According to r²SCAN with HSE06 band edges, Tm incorporated on the Ca sublattice in garnet-type Ca3Zn3Te2O12 (at the allowed chemical potentials that minimize its formation energy) has an E_form at the VBM (q = +1) of -2.67 eV.
According to r²SCAN with HSE06 band edges, a Ta vacancy defect in NaBa3TaO6 [R-3c] (at the allowed chemical potentials that minimize its formation energy) (remark: further charges may be stable) has an E_form at the VBM (q = -4) of 12.29 eV and an E_form at the VBM (q = -5) of 14.67 eV.
At the r²SCAN with HSE06 band edges level, Si on Ga's site in NaGaO2 [Pna21] (in the growth that favours it most) shows an E_form at the VBM (q = +1) of -3.53 eV and an E_form at the VBM (q = 0) of 1.00 eV.
According to r²SCAN+rVV10 with HSE06 band edges, antisite As on the In sublattice in CuAu-type In0.5Ga0.5As (at the allowed chemical potentials that minimize its formation energy) (remark: further charges may be stable) has an E_form at the VBM (q = +2) of 0.55 eV, an E_form at the VBM (q = +1) of 0.78 eV and an E_form at the VBM (q = 0) of 1.37 eV.
At the r²SCAN+rVV10 with HSE06 band edges level, antisite Tl on the S sublattice in LiTlS [P4/nmm] (at the allowed chemical potentials that minimize its formation energy) (remark: further charges may be stable) shows an E_form at the VBM (q = +3) of -0.99 eV, an E_form at the VBM (q = +2) of -0.06 eV, an E_form at the VBM (q = +1) of 1.08 eV, an E_form at the VBM (q = 0) of 2.58 eV, an E_form at the VBM (q = -1) of 4.08 eV and an E_form at the VBM (q = -2) of 5.78 eV.
According to r²SCAN with HSE06 band edges, an O vacancy defect in K2NiF4-type strontium orthotitanate (Wyckoff position 4e (0, 0, 0.16), at the chemical potential limit most favorable to the defect) has an E_form at the VBM (q = +2) of -6.38 eV.
According to r²SCAN with HSE06 band edges, antisite Zn on the Sr sublattice in Sr2ZnPdO5 [Cmc2_1] (4a site (0, 0.1, 0), in equilibrium with the host's decomposition products) has an E_form at the VBM (q = 0) of 0.61 eV.
At the r²SCAN with HSE06 band edges level, As vacancy in RuAsP [Pmn21] (in the growth that favours it most) shows an E_form at the VBM (q = -1) of 3.41 eV.
According to r²SCAN with HSE06 band edges, Si incorporated on the Ga sublattice in Sr2CuGaO3S [P4/nmm] (at the allowed chemical potentials that minimize its formation energy) has an E_form at the VBM (q = +1) of 1.45 eV and an E_form at the VBM (q = 0) of 3.49 eV.
According to r²SCAN with HSE06 band edges, S on Ga's site in Ag2GaBS4 [I-4] (in the growth that favours it most) has an E_form at the VBM (q = +1) of 1.97 eV, an E_form at the VBM (q = 0) of 2.16 eV, an E_form at the VBM (q = -1) of 3.18 eV, an E_form at the VBM (q = -2) of 5.05 eV and an E_form at the VBM (q = -3) of 7.00 eV.
At the r²SCAN+rVV10 with HSE06 band edges level, a Te vacancy defect in Ag2Al2TeSe3 [C2] (at the allowed chemical potentials that minimize its formation energy) shows an E_form at the VBM (q = +2) of 1.14 eV, an E_form at the VBM (q = +1) of 2.46 eV, an E_form at the VBM (q = 0) of 2.29 eV, an E_form at the VBM (q = -1) of 3.82 eV and an E_form at the VBM (q = -2) of 5.88 eV.
According to r²SCAN with HSE06 band edges, N on O's site in Li4SeO5 [C2/c] (site 4e at 0 0.37 0.25, in the growth that favours it most) has an E_form at the VBM (q = 0) of 4.28 eV and an E_form at the VBM (q = -1) of 7.02 eV.
At the r²SCAN with HSE06 band edges level, Zr incorporated on the Sc sublattice in Sc3InS6 [R3] (Wyckoff 3a (0, 0, 0.2), at the chemical potential limit that most favors the defect) shows an E_form at the VBM (q = +1) of -1.55 eV and an E_form at the VBM (q = 0) of 0.78 eV.
At the r²SCAN+rVV10 with HSE06 band edges level, N incorporated on the Se sublattice in ordered GeSe0.75S0.25 [P-1] (2i site at (0.3, 0.81, 0.85), under the growth conditions most favorable for the defect) (remark: further charges may be stable) shows an E_form at the VBM (q = +1) of 2.62 eV, an E_form at the VBM (q = 0) of 2.29 eV and an E_form at the VBM (q = -1) of 2.45 eV.
According to r²SCAN+rVV10 with HSE06 band edges, F incorporated on the Se sublattice in MgCd2Se2S [Cmc2_1] (at the allowed chemical potentials that minimize its formation energy) (remark: further charges may be stable) has an E_form at the VBM (q = +1) of 0.17 eV and an E_form at the VBM (q = -1) of 4.07 eV.
At the r²SCAN with HSE06 band edges level, La incorporated on the Sr sublattice in Sr2ScTaO6 [P2_1/c] (at the allowed chemical potentials that minimize its formation energy) (remark: further charges may be stable) shows an E_form at the VBM (q = +1) of -4.25 eV.
According to r²SCAN with HSE06 band edges, Si vacancy in chalcopyrite ZnSiAs2 [I-42d] (in the growth that favours it most) (remark: further charges may be stable) has an E_form at the VBM (q = +2) of 1.61 eV, an E_form at the VBM (q = +1) of 1.75 eV, an E_form at the VBM (q = 0) of 2.17 eV, an E_form at the VBM (q = -2) of 4.28 eV, an E_form at the VBM (q = -3) of 5.46 eV and an E_form at the VBM (q = -4) of 7.06 eV.
At the r²SCAN with HSE06 band edges level, an interstitial H atom in double perovskite barium magnesium tungstate (at the allowed chemical potentials that minimize its formation energy) (remark: further charges may be stable) shows an E_form at the VBM (q = +1) of -1.48 eV and an E_form at the VBM (q = 0) of 1.98 eV.
At the r²SCAN with HSE06 band edges level, antisite N on the Ga sublattice in ordered In0.125Ga0.875N [Cm] (4b site (0.34, 0.25, 0.17), in equilibrium with the compound's decomposition products) (remark: further charges may be stable) shows an E_form at the VBM (q = +2) of 4.13 eV, an E_form at the VBM (q = +1) of 5.11 eV, an E_form at the VBM (q = 0) of 6.28 eV, an E_form at the VBM (q = -1) of 8.36 eV and an E_form at the VBM (q = -2) of 11.79 eV.
According to r²SCAN+rVV10 with HSE06 band edges, F incorporated on the Se sublattice in ordered Mg0.5Zn0.5Se [P-4m2] (at the allowed chemical potentials that minimize its formation energy) has an E_form at the VBM (q = +1) of -0.32 eV and an E_form at the VBM (q = -1) of 4.45 eV.
According to r²SCAN with HSE06 band edges, a Zr self-interstitial in ordered Hf0.25Zr0.75O2 [I-42m] (at the allowed chemical potentials that minimize its formation energy) (remark: further charges may be stable) has an E_form at the VBM (q = +4) of -11.82 eV, an E_form at the VBM (q = +3) of -8.16 eV, an E_form at the VBM (q = +2) of -4.57 eV, an E_form at the VBM (q = +1) of -0.50 eV and an E_form at the VBM (q = 0) of 3.74 eV.
According to r²SCAN+rVV10 with HSE06 band edges, a Se vacancy defect in CdZn4Te4Se [Imm2] (at the allowed chemical potentials that minimize its formation energy) has an E_form at the VBM (q = +2) of 0.52 eV, an E_form at the VBM (q = +1) of 1.44 eV, an E_form at the VBM (q = 0) of 1.45 eV, an E_form at the VBM (q = -1) of 3.08 eV, an E_form at the VBM (q = -2) of 4.74 eV and an E_form at the VBM (q = -3) of 7.51 eV.
At the r²SCAN with HSE06 band edges level, Al incorporated on the Zn sublattice in Cu2ZnSiTe3S [Cm] (at the allowed chemical potentials that minimize its formation energy) shows an E_form at the VBM (q = +1) of 0.56 eV, an E_form at the VBM (q = 0) of 1.64 eV and an E_form at the VBM (q = -1) of 3.07 eV.
According to r²SCAN+rVV10 with HSE06 band edges, antisite Mg on the In sublattice in MgInAlTe4 [I-4] (at the allowed chemical potentials that minimize its formation energy) (remark: further charges may be stable) has an E_form at the VBM (q = 0) of 0.95 eV and an E_form at the VBM (q = -1) of 1.41 eV.